Computed values

DFT (PBEsol) predicts that monoclinic Y₃LuTe₂SeS in Pm, No. 6 has a ⟨d_NN⟩ (Y site, 6-fold coordination) of 2.924 angstrom.